Simulation summary

PET-MAD-S 1.6+D3(BJ) (machine-learned potential) gives Fr3HBr2 [P-3m1] a unit cell volume of 252.2 Å³ and a number of formula units Z of 1. r2SCAN meta-GGA predicts that NbWB [Cmcm, No. 63] has a unit cell volume (12 atoms) of 154.9 Å³. HSE03 predicts that PtNi₂ [Cmcm, No. 63] has a cell volume of 154.5 Å³, a number of formula units Z of 4 and a volume per atom of 12.88 Å³. r2SCAN meta-GGA gives RbBiS₂ [R3m, No. 160] a unit-cell volume (hexagonal axes, 12 atoms) of 347.7 Å³. LAK predicts that MoCl₃ [Pm-3m, No. 221] has a cell volume (Z = 1) of 113.5 Å³. r2SCAN+rVV10 gives SrAl₂O₄ [P2₁/m, No. 11] a unit cell volume of 154.2 Å³ and a number of formula units Z of 2. SevenNet-l3i5 (machine-learned potential) predicts that La₂AlTe [R-3m, No. 166] (remark: doubtful: it relaxed to a cell whose proportions differ from the given one's by over 8%) has a cell volume V (hexagonal axes) of 414.3 Å³ and a number of formula units Z of 3. r2SCAN+rVV10 predicts that RuNbI6 [F222] has a unit cell volume of 2154 Å³ and a number of atoms in the cell of 64. r2SCAN meta-GGA predicts that Sr₃Rh(CN)₃ [P6₃/m, No. 176] has a unit cell volume (20 atoms) of 370.8 Å³. DFT (PBE) gives SrCaTi₂O₆ [Cmmm, No. 65] a volume of the conventional unit cell (20 atoms) of 238.1 Å³. DFT (PBEsol) gives Rb2CoF6 [Fm-3m] (remark: doubtful) a unit cell volume (Z = 4) of 590.7 Å³. EAM (force field) predicts that Ti₂TaMo₃ [Cmmm, No. 65] has a cell volume (12 atoms) of 197.5 Å³. PET-OMat-S (machine-learned potential) predicts that Zn₄SnGeSi₂N₈ [P1, No. 1] has a unit-cell volume (16 atoms) of 186.4 Å³ and a volume per atom of 11.65 Å³. r2SCAN meta-GGA predicts that Na₂SiTeO₆ [R3, No. 146] has a unit cell volume (hexagonal axes) of 341.1 Å³ and a number of atoms in the cell of 30. DFT-LDA predicts that GaAl3P2Sb2 [R3m] has a cell volume (hexagonal axes) of 582.5 Å³, a number of formula units Z of 3 and a volume per atom of 24.27 Å³. r2SCAN+D3(BJ) predicts that Hf₃SnSe₆Te₂ [Cm, No. 8] has a cell volume V (24 atoms) of 656.8 Å³.